Q: What does DFT-r2SCAN give for Fe1 Na5 S4 in P2$_1$/m, #11?
A: The unit cell volume is 442.0 Å³ and the number of atoms in the cell is 20.

Q: What does DFT-PBEsol give for ZrMoN2 in R-3m?
A: The unit cell volume (hexagonal axes, 12 atoms) is 130.4 Å³ and the volume per atom is 10.87 Å³.

Task: estimate the DFT-r2SCAN result for Al1 Cu2 Sn3 in Fmm2, #42.
Answer: unit cell volume (24 atoms) 459.3 Å³

Q: What does r2SCAN+rVV10 give for S2 Sc3 Si1 in Immm, #71?
A: The volume of the conventional unit cell (12 atoms) is 222.4 Å³ and the volume per atom is 18.53 Å³.

Task: estimate the r2SCAN+rVV10 result for Te6 Zr7 in Immm, #71.
Answer: conventional cell volume (Z = 2) 622.2 Å³

Q: What does PET-OMAD-S (machine-learned potential) give for Cd3 Nb2 Sb4 in P$\bar{4}$3m, #215?
A: The unit cell volume (9 atoms) is 254.6 Å³.

Task: estimate the r2SCAN+rVV10 result for B12 Bi1 Pb1 Sc7 in P3m1, #156.
Answer: unit cell volume (42 atoms) 518.3 Å³

Q: What does PET-MAD-S 1.6+D3(BJ) (machine-learned potential) give for CsCl-type RbI in Pm-3m?
A: The unit cell volume (2 atoms) is 83.79 Å³.